orthorhombic BiSbTe4 (space group Pmn2_1, #31) by PBE+D3(BJ) => unit cell volume (Z = 2) 376.6 Å³
paraelectric SbSI (space group Pnma) by revPBE (remark: it relaxed far from the starting structure) => unit cell volume 626.9 Å³, number of atoms in the cell 12, volume per atom 52.24 Å³
cubic trilithium bismuthide (space group Fm-3m, #225) by PET-OMAD-S (machine-learned potential) => unit cell volume 294.1 Å³, number of atoms in the cell 16
rhombohedral NaLiTa2Se6 (space group R3, #146) by LDA => unit cell volume (hexagonal axes) 652.9 Å³, number of formula units Z 3
hexagonal Hf2InB (space group P6_3/mmc, #194) by r²SCAN => unit cell volume 151.8 Å³, number of formula units Z 2, volume per atom 18.98 Å³
monoclinic TaNb3 (space group P2/m, #10) by r²SCAN => volume of the conventional unit cell 72.19 Å³, number of formula units Z 1
tetragonal SrPbSn2O6 (space group P4/nbm, #125) by MACE-MPA-0 (machine-learned potential) => unit cell volume (Z = 2) 275.9 Å³
LaTa2 (space group Fd-3m) by GGA-PBE => cell volume V (24 atoms) 557.3 Å³
tetragonal Pd3Ge (space group I4/mcm, #140) by r²SCAN => unit cell volume 238.2 Å³, number of atoms in the cell 16
hexagonal Th3Si3PH2 (space group P-62m, #189) by r²SCAN => volume of the unit cell 173.4 Å³, number of formula units Z 1
trigonal sulphur (space group P3_121, #152) by revPBE+D3 => cell volume V 78.37 Å³, number of atoms in the cell 3
NdS (space group Fm-3m) by r²SCAN => cell volume V (Z = 4) 192.8 Å³
tetragonal LaCo2Ge2 (space group I4/mmm, #139) by vdW-DF-C09 => unit cell volume (Z = 2) 167.3 Å³
orthorhombic Na4FeO3 (space group Cmc2_1, #36) by r²SCAN => unit cell volume 508.8 Å³, number of formula units Z 4
tetragonal ordered Mg0.5Cd0.5O (space group P4/mmm, #123) by PET-OMat-S (machine-learned potential) => unit cell volume 48.16 Å³, number of atoms in the cell 4, volume per atom 12.04 Å³
C15 LaNi2 (space group Fd-3m) by r2SCAN+rVV10 => unit cell volume (Z = 8) 384.7 Å³, volume per atom 16.03 Å³